Simulation summary

compound, symmetry, system, functional, softest optical mode frequency at q = 0 (negative if unstable) [cm-1]
BCl3 (boron trichloride), "P63/m, no. 176", P = 2 GPa, r2SCAN+D3(BJ), 62.75